Computed values

Formula  Space group  Method  Electron MFP for e-ph scattering ℓe-ph(300 K) [nm]  Electron-phonon resistivity ρe-ph at T = 300 K [uOhm cm]
Co7 Fe1  Fm-3m  phonons alone in PBEsol, with the spins held in order, at 300 K  57.9  2.46